{"formula": "CuNi2InS4", "sg": "I-42m", "xc": "GGA-PBEsol", "cell volume (16 atoms) [Å³]": 284.8}
{"formula": "GaAlTeS", "sg": "P3m1", "xc": "HSE06+D3(BJ)", "unit-cell volume [Å³]": 99.20, "number of atoms in the cell": 4}
{"formula": "B8N6PAs", "sg": "Pmm2", "xc": "PET-MAD-S 1.6+D3(BJ) (machine-learned potential)", "volume of the unit cell (16 atoms) [Å³]": 176.8}
{"formula": "MoSiO4", "sg": "Cmmm", "xc": "PET-OMat-S (machine-learned potential)", "unit cell volume (12 atoms) [Å³]": 118.7}
{"formula": "Co2AgCu", "sg": "R3m", "xc": "EAM (force field)", "conventional cell volume (hexagonal axes) [Å³]": 157.1, "number of formula units Z": 3, "volume per atom [Å³]": 13.09}
{"formula": "Mo2Cu3Ni3", "sg": "P-6m2", "xc": "EAM (force field)", "conventional cell volume (Z = 1) [Å³]": 98.69}
{"formula": "hcp Li", "sg": "P63/mmc", "xc": "r²SCAN", "unit cell volume (2 atoms) [Å³]": 42.23, "volume per atom [Å³]": 21.11}
{"formula": "Mg2Zn2SSe3", "sg": "P3m1", "xc": "rVV10", "unit-cell volume [Å³]": 195.7, "number of formula units Z": 1}
{"formula": "Na3LiSe4", "sg": "Amm2", "xc": "vdW-DF3-opt2", "unit cell volume [Å³]": 438.1, "number of formula units Z": 2, "volume per atom [Å³]": 27.38}
{"formula": "PtMn3B2", "sg": "Fmm2", "xc": "r2SCAN+rVV10", "unit cell volume (24 atoms) [Å³]": 256.6}
{"formula": "V6O7F5", "sg": "P1", "xc": "r2SCAN+U", "unit cell volume [Å³]": 193.9, "number of atoms in the cell": 18}
{"formula": "YCu3S3", "sg": "R-3", "xc": "r²SCAN", "volume of the conventional unit cell (hexagonal axes) [Å³]": 733.7, "number of atoms in the cell": 42}
{"formula": "HfZrN2", "sg": "P4/nmm", "xc": "GGA-PBE", "unit cell volume [Å³]": 95.19, "number of formula units Z": 2, "volume per atom [Å³]": 11.90}
{"formula": "B1 CdO", "xc": "r²SCAN", "cell volume V [Å³]": 105.4, "number of atoms in the cell": 8, "volume per atom [Å³]": 13.18}
{"formula": "La2Pt2O7", "sg": "Fd-3m", "xc": "r²SCAN", "unit cell volume (Z = 8) [Å³]": 1170, "volume per atom [Å³]": 13.30}
{"formula": "Lu3BO6", "sg": "Cmc21", "xc": "HSE", "volume of the unit cell [Å³]": 462.8, "number of atoms in the cell": 40}
{"formula": "RbNbS3", "sg": "Amm2", "xc": "GGA-PBEsol", "unit cell volume [Å³]": 235.8, "number of formula units Z": 2}
{"formula": "Cs2CaZnF6", "sg": "P-3m1", "xc": "r²SCAN", "unit cell volume (10 atoms) [Å³]": 202.1}
{"formula": "Sc2RhPd", "sg": "P4/mmm", "xc": "r²SCAN", "unit-cell volume (4 atoms) [Å³]": 68.82}
{"formula": "Cd2AsBr", "sg": "P3m1", "xc": "MACE-MPA-0+D3(BJ) (machine-learned potential)", "volume of the conventional unit cell (Z = 1) [Å³]": 124.8, "volume per atom [Å³]": 31.21}
{"formula": "Ga2S3", "sg": "P21", "xc": "r2SCAN+rVV10", "cell volume (20 atoms) [Å³]": 489.0}
{"formula": "Li2HAsS4", "sg": "P1", "xc": "GAM", "volume of the conventional unit cell (8 atoms) [Å³]": 167.1}
{"formula": "SrCa2CuFe2O7", "sg": "P4/mmm", "xc": "r2SCAN+U", "volume of the unit cell (Z = 1) [Å³]": 157.3}
{"formula": "RbGeO6I", "sg": "P312", "xc": "HSE", "cell volume (Z = 1) [Å³]": 141.0}